{"compound": "Ti2Pt2SnSi", "space_group": "Pm", "system": "vacancy on the Sn sublattice (V_Sn), on the 1b lattice site at 0.37, 0.5, 0.62", "method": "r²SCAN with HSE06 band edges", "remark": "further charges may be stable", "emission FWHM at room temperature for hole capture in charge state -1 [eV]": 0.19}